According to GGA-PBE, CaCNi₃ [Pm-3m] has a volume of the conventional unit cell of 62.01 Å³ and a number of formula units Z of 1. At the r²SCAN+U+rVV10 level, Zn₂VO₉P₂ [I4cm] shows a volume of the conventional unit cell (56 atoms) of 709.5 Å³. At the MACE-MPA-0 (machine-learned potential) level, scotlandite (PbSO₃) shows a volume of the conventional unit cell (Z = 2) of 157.5 Å³. At the r²SCAN+rVV10 level, Tl₂CS₃ [C2/c] shows a volume of the conventional unit cell (24 atoms) of 568.3 Å³. At the PET-MAD-S 1.6+D3(BJ) (machine-learned potential) level, C₈H₁₂N₄ [P-1] shows a volume of the conventional unit cell of 227.3 Å³ and a number of atoms in the cell of 24. According to r²SCAN, Zn₃Hg₂MgO₆ [P3m1] has a volume of the conventional unit cell of 161.0 Å³ and a number of formula units Z of 1. According to PET-OMAD-S+D3(BJ) (machine-learned potential), Al₄S₃Se₃ [P2/m] has a volume of the conventional unit cell of 187.4 Å³ and a number of formula units Z of 1. According to r²SCAN, TbFeC2 [Amm2] has a volume of the conventional unit cell (Z = 2) of 100.2 Å³. At the PET-OMat-S (machine-learned potential) level, Fe₅Hf [F-43m] shows a volume of the conventional unit cell (Z = 4) of 309.8 Å³. According to PET-MAD-S 1.6 (machine-learned potential), SnGaAg₆ [Pmm2] has a volume of the conventional unit cell (8 atoms) of 143.4 Å³. At the PET-MAD-S 1.6 (machine-learned potential) level, orthorhombic perovskite AlScO₃ shows a volume of the conventional unit cell of 186.0 Å³, a number of atoms in the cell of 20 and a volume per atom of 9.302 Å³. According to MACE-MPA-0 (machine-learned potential), Cd₃Mg₂Te₅ [Imm2] has a volume of the conventional unit cell of 718.8 Å³ and a number of formula units Z of 2. According to r²SCAN+rVV10, BeNa₂P₂ [P-42₁m] has a volume of the conventional unit cell of 168.8 Å³ and a number of atoms in the cell of 10. At the r²SCAN level, CuMgCa [P2₁/c] shows a volume of the conventional unit cell (12 atoms) of 276.0 Å³ and a volume per atom of 23.00 Å³. According to SevenNet-0 (machine-learned potential), Ni₂Mn [P2₁/m] has a volume of the conventional unit cell (6 atoms) of 68.03 Å³. At the HSE06+D3 level, HgNa₄P₂ [R-3m] shows a volume of the conventional unit cell (hexagonal axes, Z = 3) of 512.0 Å³ and a volume per atom of 24.38 Å³. According to r²SCAN+rVV10, Bi₄RuI₂ [I4/m] has a volume of the conventional unit cell of 959.3 Å³ and a number of atoms in the cell of 28. According to LDA, KCaBN2 [I-4m2] has a volume of the conventional unit cell of 194.9 Å³ and a number of formula units Z of 2. At the r²SCAN+rVV10 level, WScN₂ [P-1] shows a volume of the conventional unit cell of 166.9 Å³ and a number of formula units Z of 4. At the PET-OMAD-S (machine-learned potential) level, In₂Al₂NPAs₂ [Amm2] shows a volume of the conventional unit cell of 679.7 Å³ and a number of atoms in the cell of 32. According to r²SCAN+rVV10, TaV2Te6 [C2/m] has a volume of the conventional unit cell of 473.0 Å³ and a number of formula units Z of 2. At the PET-OMat-S (machine-learned potential) level, VZrSr₂O₆ [P4/mmm] shows a volume of the conventional unit cell of 133.5 Å³ and a number of atoms in the cell of 10. According to PET-OMat-S (machine-learned potential), Ti₂YCsO₆ [P4/mmm] has a volume of the conventional unit cell (Z = 1) of 124.7 Å³ and a volume per atom of 12.47 Å³. According to r²SCAN+rVV10, IrScBiO₆ [Pnc2] has a volume of the conventional unit cell of 443.2 Å³ and a number of formula units Z of 4.